Computed values

Crystal, Symmetry, Method, Result
SrCu8P4, I4/m, r2SCAN meta-GGA, 16 component of the elastic stiffness tensor in Voigt notation 0.8 GPa
SrMgZn, No. 129, r2SCAN meta-GGA, 11 component of the elastic stiffness tensor in Voigt notation 44.5 GPa; 12 component of the elastic stiffness tensor in Voigt notation 25.0 GPa; 13 component of the elastic stiffness tensor in Voigt notation 24.0 GPa; 33 component of the elastic stiffness tensor in Voigt notation 38.1 GPa; 44 component of the elastic stiffness tensor in Voigt notation 22.4 GPa; 66 component of the elastic stiffness tensor in Voigt notation 24.5 GPa
HgCdTe2, Cm, r2SCAN+rVV10 and r2SCAN, 46 component of the elastic stiffness tensor in Voigt notation 4.6 GPa
La4MgSi3O13, P63, r2SCAN meta-GGA, 11 component of the elastic stiffness tensor in Voigt notation 199 GPa; 12 component of the elastic stiffness tensor in Voigt notation 86.5 GPa; 13 component of the elastic stiffness tensor in Voigt notation 82.4 GPa; 33 component of the elastic stiffness tensor in Voigt notation 238 GPa; 44 component of the elastic stiffness tensor in Voigt notation 43.8 GPa
CaCo3V4O12, No. 1, r2SCAN+U, 24 component of the elastic stiffness tensor in Voigt notation 3.9 GPa; 25 component of the elastic stiffness tensor in Voigt notation -1.0 GPa; 26 component of the elastic stiffness tensor in Voigt notation 10.0 GPa; 34 component of the elastic stiffness tensor in Voigt notation -4.4 GPa; 35 component of the elastic stiffness tensor in Voigt notation 12.7 GPa; 36 component of the elastic stiffness tensor in Voigt notation -12.2 GPa
ordered Ba0.5Sr0.5Pt4B, No. 191, r2SCAN meta-GGA, 11 component of the elastic stiffness tensor in Voigt notation 215 GPa; 12 component of the elastic stiffness tensor in Voigt notation 138 GPa; 13 component of the elastic stiffness tensor in Voigt notation 127 GPa; 33 component of the elastic stiffness tensor in Voigt notation 297 GPa; 44 component of the elastic stiffness tensor in Voigt notation 53.3 GPa
C4H7ONICl, P-1, r2SCAN+rVV10, 45 component of the elastic stiffness tensor in Voigt notation -2.5 GPa; 46 component of the elastic stiffness tensor in Voigt notation -2.6 GPa; 56 component of the elastic stiffness tensor in Voigt notation 3.4 GPa
BaV10S16, No. 2, r2SCAN meta-GGA, 45 component of the elastic stiffness tensor in Voigt notation 0.0 GPa; 46 component of the elastic stiffness tensor in Voigt notation -0.2 GPa; 56 component of the elastic stiffness tensor in Voigt notation 9.7 GPa
MgZnO2, I-42d, r2SCAN meta-GGA, 11 component of the elastic stiffness tensor in Voigt notation 162 GPa; 12 component of the elastic stiffness tensor in Voigt notation 123 GPa; 13 component of the elastic stiffness tensor in Voigt notation 123 GPa; 33 component of the elastic stiffness tensor in Voigt notation 169 GPa; 44 component of the elastic stiffness tensor in Voigt notation 75.8 GPa; 66 component of the elastic stiffness tensor in Voigt notation 75.5 GPa
Pd2Pt2Sn, No. 12, r2SCAN meta-GGA, 44 component of the elastic stiffness tensor in Voigt notation 48.9 GPa; 55 component of the elastic stiffness tensor in Voigt notation 36.7 GPa; 66 component of the elastic stiffness tensor in Voigt notation 42.9 GPa; 15 component of the elastic stiffness tensor in Voigt notation -32.4 GPa; 25 component of the elastic stiffness tensor in Voigt notation 5.0 GPa; 35 component of the elastic stiffness tensor in Voigt notation 16.4 GPa
Ba2HfOS3, Immm, r2SCAN meta-GGA, 11 component of the elastic stiffness tensor in Voigt notation 181 GPa; 12 component of the elastic stiffness tensor in Voigt notation 45.0 GPa; 13 component of the elastic stiffness tensor in Voigt notation 36.1 GPa; 22 component of the elastic stiffness tensor in Voigt notation 156 GPa; 23 component of the elastic stiffness tensor in Voigt notation 25.4 GPa; 33 component of the elastic stiffness tensor in Voigt notation 128 GPa
Sr2Co(OH)6, No. 14, r2SCAN+U, 46 component of the elastic stiffness tensor in Voigt notation 0.5 GPa
BaWO3(SeO3), No. 14, r2SCAN meta-GGA, 11 component of the elastic stiffness tensor in Voigt notation 93.7 GPa; 12 component of the elastic stiffness tensor in Voigt notation 46.0 GPa; 13 component of the elastic stiffness tensor in Voigt notation 32.2 GPa; 22 component of the elastic stiffness tensor in Voigt notation 122 GPa; 23 component of the elastic stiffness tensor in Voigt notation 47.0 GPa; 33 component of the elastic stiffness tensor in Voigt notation 82.2 GPa
Y4MnOS6, No. 186, r2SCAN and HSE06, 11 component of the elastic stiffness tensor in Voigt notation 130 GPa; 12 component of the elastic stiffness tensor in Voigt notation 61.9 GPa; 13 component of the elastic stiffness tensor in Voigt notation 52.4 GPa; 33 component of the elastic stiffness tensor in Voigt notation 168 GPa; 44 component of the elastic stiffness tensor in Voigt notation 29.8 GPa
YIr2B2, No. 70, r2SCAN meta-GGA, 44 component of the elastic stiffness tensor in Voigt notation 44.9 GPa; 55 component of the elastic stiffness tensor in Voigt notation 102 GPa; 66 component of the elastic stiffness tensor in Voigt notation 76.5 GPa
Mg6Ga5Al, Immm, r2SCAN meta-GGA, 11 component of the elastic stiffness tensor in Voigt notation 100 GPa; 12 component of the elastic stiffness tensor in Voigt notation 38.3 GPa; 13 component of the elastic stiffness tensor in Voigt notation 27.6 GPa; 22 component of the elastic stiffness tensor in Voigt notation 105 GPa; 23 component of the elastic stiffness tensor in Voigt notation 36.1 GPa; 33 component of the elastic stiffness tensor in Voigt notation 94.8 GPa